| Crystal | Space group | System | Functional | Remark | Defect formation energy [eV] |
|---|---|---|---|---|---|
| Cd4SSeTe2 | R3m | neutral Cd vacancy (next to 1 S and 3 Se), 32-atom cell, from the pure elements | PBE | doubtful: it includes the strain energy of another functional's geometry | 2.65 |